First-principles data

Zr3O (Pmma) by r2SCAN → unit cell volume 142.4 Å³, number of formula units Z 2
BeZnCl4 (I-4) by r2SCAN → unit cell volume 280.2 Å³, number of formula units Z 2
In2ZnRh2La (Cccm) by PET-OMat-S (machine-learned potential) → unit cell volume (Z = 4) 496.2 Å³, volume per atom 20.67 Å³
AgRbBr2 (Cmcm) by r2SCAN+rVV10 → unit cell volume 525.1 Å³, number of formula units Z 4, volume per atom 32.82 Å³
Se2IBr2Cl (R3) by r2SCAN+D4 → unit cell volume (hexagonal axes) 1831 Å³, number of formula units Z 9, volume per atom 33.90 Å³
HgNaCsF6 (P312) by SevenNet-l3i5 (machine-learned potential) → unit cell volume (9 atoms) 196.0 Å³
BiSbSe3 (Pmn21) by SevenNet-0+D3(BJ) (machine-learned potential) → unit cell volume 533.3 Å³, number of formula units Z 4, volume per atom 26.67 Å³
PtHf3 (P63/mmc) by MACE-MPA-0 (machine-learned potential) → unit cell volume 159.6 Å³, number of formula units Z 2
Ta4CN3 (R-3m) by PBEsol → unit cell volume (hexagonal axes, 24 atoms) 255.8 Å³
Na2YInO4 (P2/m) by r2SCAN+D3(BJ) → unit cell volume (Z = 1) 103.0 Å³
MoInO4 (P2/c) by r2SCAN+rVV10 → unit cell volume (12 atoms) 140.9 Å³
SbAs2P9 (P1) by optB88-vdW → unit cell volume 257.9 Å³, number of formula units Z 1
PaNbMoO6 (P-31c) by r2SCAN+U → unit cell volume (18 atoms) 232.7 Å³, volume per atom 12.93 Å³
SrMn3(BO3)4 (C2) by r2SCAN+U → unit cell volume (40 atoms) 401.2 Å³, volume per atom 10.03 Å³
Hf3N2 (R3m) by SevenNet-0 (machine-learned potential) → unit cell volume (hexagonal axes) 215.7 Å³, number of atoms in the cell 15, volume per atom 14.38 Å³
CoRhSrSi2 (I-4m2) by PBEsol → unit cell volume (Z = 2) 166.6 Å³
Sb2SeCl (R-3m) by r2SCAN+rVV10 → unit cell volume (hexagonal axes, Z = 6) 719.0 Å³
Ir4SiGe (Pmn21) by PBEsol → unit cell volume 164.7 Å³, number of formula units Z 2
Cs2MnW3O12 (R-3m) by r2SCAN+U → unit cell volume (hexagonal axes, Z = 3) 789.5 Å³
CuTiSc2 (P4/mmm) by r2SCAN → unit cell volume 76.64 Å³, number of formula units Z 1
HfSe2S (P21/m) by HSE06+D3 → unit cell volume (Z = 2) 168.7 Å³
RhMoZrHf (P4mm) by optB88-vdW → unit cell volume 71.94 Å³, number of formula units Z 1
Au9Ti2Hf (P-3m1) by MACE-MPA-0 (machine-learned potential) → unit cell volume 216.7 Å³, number of atoms in the cell 12
SrF2 (P-62m) by r2SCAN → unit cell volume (9 atoms) 130.9 Å³